{"formula": "tetragonal InZn2Pd5", "sg": "I4/mmm, No. 139", "xc": "r2SCAN", "N_4d(E_F) of Pd in states/(eV·Pd atom)": 0.20, "N_3d(E_F) of Zn in states/(eV·Zn atom)": 0.009, "N_5s(E_F) of In in states/(eV·In atom)": 0.056, "N_5p(E_F) of In in states/(eV·In atom)": 0.39}
{"formula": "orthorhombic dinickel silicide", "sg": "Pnma, No. 62", "case": "at 600 K", "xc": "r2SCAN", "remark": "metallic, and in good metals electrons carry most of the heat; by r2SCAN, their part is 40 W/(m K) at 300 K; the lattice part leaves out scattering by electrons, so may be too high", "κ_L [W/(m·K)]": 2.3, "κ_L (isotopically pure) [W/(m·K)]": 2.4, "κ_ph with boundary scattering for 100 nm grains [W/(m·K)]": 2.1, "lattice contribution to the thermal diffusivity [mm²/s]": 0.62, "volumetric heat capacity at constant volume [MJ/(m³ K)]": 3.76, "anharmonic phonon linewidth as a percentage of phonon frequency (weighted by heat capacity)": 5.2}
{"formula": "orthorhombic NiOBr", "sg": "Pmmn, No. 59", "xc": "HSE06", "computed band gap [eV]": 0.00}
{"formula": "LiSrBO3", "sg": "P21/c", "case": "on the r2SCAN structure", "xc": "CAM-B3LYP", "computed band gap [eV]": 9.46, "expt.": "LiSrBO3 (P21/c): optical gap 5.81 eV (powder, Gd-doped phosphor study, sol-gel, diffuse reflectance)"}
{"formula": "Y8SnGe3Te4", "sg": "R-3m", "xc": "r²SCAN+rVV10", "N_5p(E_F) of Te in states/(eV·Te atom)": 0.055}
{"formula": "monoclinic aluminum oxide", "sg": "C2/c, No. 15", "xc": "r2SCAN", "3p orbital population per Al atom (occupied states)": 0.7, "centroid of the occupied Al 3p PDOS (E_VBM = 0) [eV]": -4.48, "2p orbital population per O atom (occupied states)": 5.2, "centroid of the occupied O 2p PDOS (E_VBM = 0) [eV]": -3.37}
{"formula": "cubic InFe7N2", "sg": "Fm-3m, No. 225", "xc": "r2SCAN", "largest atomic magnetic moment [μB]": 3.21, "magnetization [T]": 1.80, "Fermi-level spin polarization magnitude [%]": 79, "energetic preference for ferromagnetism over the lowest-lying alternative ordering [meV per magnetic atom]": 50}
{"formula": "trigonal NiGeTeO6", "sg": "P-31c, No. 163", "xc": "r²SCAN+U", "B/G ratio": 1.94, "compressional wave velocity [km s⁻¹]": 6.61, "transverse acoustic velocity [km s⁻¹]": 3.65, "mean sound velocity v_m [km s⁻¹]": 4.07, "T_D [K]": 552, "glass limit of κ_lat [W/(m·K)]": 1.6}
{"formula": "rhombohedral Nb2MgC", "sg": "R-3m, No. 166", "xc": "PBEsol+DMFT", "largest screened d-shell local moment in the paramagnetic phase [μB]": 0.072, "instantaneous d-shell moment (maximum over sites) [μB]": 1.718, "QP mass enhancement": 1.081}
{"formula": "orthorhombic SnFI", "sg": "Pnma, No. 62", "xc": "rVV10", "isotropic aggregate V_S [km s⁻¹]": 1.275, "elastic-constant Debye temperature T_D [K]": 142.4}
{"formula": "tetragonal BeCdZnMgSe4", "sg": "I-4, No. 82", "xc": "Hartree-Fock", "compression modulus [GPa]": 57}
{"formula": "tetragonal AlInTi2C", "sg": "P4/mmm, No. 123", "xc": "rMS-RPBEl", "atomic volume [A^3/atom]": 15.0}
{"formula": "Li2CN2", "sg": "I4/mmm", "case": "Zn on Li's site, in the growth that favours it most", "xc": "r²SCAN with HSE06 band edges", "formation energy in the +1 charge state with the Fermi level at the valence band maximum [eV]": -1.03, "formation energy in the -1 charge state with the Fermi level at the valence band maximum [eV]": 6.23}
{"formula": "rhombohedral ScLaBa3S6", "sg": "R-3c, No. 167", "case": "at 300 K", "xc": "r²SCAN+rVV10", "percentage ratio of third-order to harmonic forces under classical thermal sampling": 16, "four-phonon scattering as a percentage of all scattering of heat-carrying phonons": 4, "wave-like tunneling share of κ_L in percent": 10}
{"formula": "orthorhombic TiRbPO5", "sg": "Pna2_1, No. 33", "case": "at 5 GPa", "xc": "LDA+U", "remark": "doubtful", "electron effective mass [m_0]": 2.13}
{"formula": "monoclinic Ga2In5Sc4", "sg": "P2/m, No. 10", "xc": "r2SCAN", "remark": "metallic, and in good metals electrons carry most of the heat", "B/G ratio": 1.96, "compressional wave velocity [km s⁻¹]": 4.42, "transverse acoustic velocity [km s⁻¹]": 2.43, "mean sound velocity v_m [km s⁻¹]": 2.71, "T_D [K]": 291, "glass limit of κ_lat [W/(m·K)]": 0.67}
{"formula": "In4GaP5", "sg": "I-4", "case": "-4.5% uniaxial strain along [100]", "xc": "N12-SX", "computed band gap [eV]": 1.67, "expt.": "unstrained Ga0.2In0.8P (alloy, F-43m): band gap 1.54 eV (single crystal, 300 K, direct, absorption)"}
{"formula": "Ba2SrGa2", "sg": "P-3m1", "xc": "r2SCAN", "(ρλ)_max (worst transport axis) [×10⁻¹⁶ Ω m²]": 249}
{"formula": "monoclinic CrMn2SbO6", "sg": "P2_1/c, No. 14", "case": "at 300 K", "xc": "r²SCAN+U", "κ_L along a [W/(m·K)]": 4.2, "phonon thermal conductivity along b [W/(m·K)]": 4.1, "lattice thermal conductivity along the c axis [W/(m·K)]": 4.6}
{"formula": "trigonal CaCsSbBr6", "sg": "P312, No. 149", "xc": "PBEsol", "frequency of the lowest Γ-point optical mode (negative values denote imaginary frequencies) [cm⁻¹]": 19.07, "direction-averaged optical dielectric constant": 3.297, "mean long-wavelength refractive index": 1.816, "optical birefringence (extraordinary minus ordinary)": -0.152}
{"formula": "AcNiIrO6", "sg": "P312", "xc": "r²SCAN+U", "V_zz at the Ni nucleus [×10²¹ V/m²]": 6.28, "nickel electric field gradient (EFG) asymmetry parameter": 0.09, "modulus of the nickel nuclear quadrupole coupling e²Qq/h [MHz]": 24.6, "highest nuclear quadrupole resonance frequency of nickel [MHz]": 12.3, "V_zz at the Ac nucleus [×10²¹ V/m²]": -27.5, "actinium electric field gradient (EFG) asymmetry parameter": 0.01}
{"formula": "tetragonal Mn3B2", "sg": "P4/mbm, No. 127", "xc": "EV93", "density of states N(E) averaged over approximately E_F ± 0.2 eV [states/eV per atom]": 0.722, "spin polarization P close to the Fermi level [%]": 27.03, "largest single-site spin moment (m_max) [μB]": 1.597}
{"formula": "BaO", "sg": "P63/mmc", "xc": "r²SCAN+rVV10", "Ba root mean square displacement (1D RMSD) at 298 K [angstrom]": 0.111, "O root mean square displacement (1D RMSD) at 298 K [angstrom]": 0.131}
{"formula": "tetragonal PaI4Cl", "sg": "I4/m, No. 87", "xc": "r²SCAN+rVV10", "E_above_hull [meV per atom]": 32, "cohesive energy E_c [eV per atom]": 3.56, "mass per unit volume [g cm⁻³]": 5.09, "SOC-corrected formation energy [eV per atom]": -1.237}
{"formula": "K3OI", "sg": "Pm-3m", "xc": "r²SCAN+rVV10", "∂E_g/∂p [meV/GPa]": 110, "computed band gap volume deformation potential [eV]": -2.60, "computed hydrostatic deformation potential of the lowest direct gap (dE/d ln V) [eV]": -2.60, "bulk modulus [GPa]": 23.6}
{"formula": "orthorhombic CrAuGeSe3", "sg": "Cmcm, No. 63", "xc": "HSE06", "computed smallest direct gap [eV]": 1.09, "computed energy gap including spin-orbit interaction [eV]": 0.79}
{"formula": "tetragonal Bi2IrCa", "sg": "P4/nmm, No. 129", "xc": "r²SCAN+rVV10", "ε″ (interband, 0.5 eV)": 50, "ε″ (interband, 0.75 eV)": 35, "ε″ (interband, 1 eV)": 32, "ε″ (interband, 1.25 eV)": 23, "ε″ (interband, 1.5 eV)": 17, "ε″ (interband, 2 eV)": 19}
{"formula": "orthorhombic AlAu2Sr2", "sg": "Fdd2, No. 43", "case": "neutral O(i) center, 30-atom cell, from the pure elements", "xc": "MACE-MPA-0 (machine-learned potential)", "E_form [eV]": -4.69}
{"formula": "triclinic TaPCl10", "sg": "P-1, No. 2", "xc": "r²SCAN+rVV10", "E_above_hull [meV per atom]": 0.0, "cohesive energy E_c [eV per atom]": 3.38, "mass per unit volume [g cm⁻³]": 3.04, "SOC-corrected formation energy [eV per atom]": -1.292}
{"formula": "orthorhombic molybdenum(V) oxide", "sg": "Cccm, No. 66", "xc": "r²SCAN+U", "mass per unit volume [g cm⁻³]": 3.29, "energy relative to competing phases [meV per atom]": 74}
{"formula": "monoclinic RhPt3Te8", "sg": "C2/m, No. 12", "xc": "r²SCAN+rVV10", "L* (CIELAB colour)": 82, "CIE a*": -1, "CIE 1976 b* coordinate": -1, "chroma in the CIE L*a*b* colour space": 2}
{"formula": "Ba2MgMoO6", "sg": "Fm-3m", "case": "N on O's site", "xc": "r²SCAN with HSE06 band edges", "remark": "further charges may be stable", "number of unpaired spins in charge state +3": 0.00, "number of unpaired spins in charge state +2": 1, "number of unpaired spins in charge state -1": 0.00}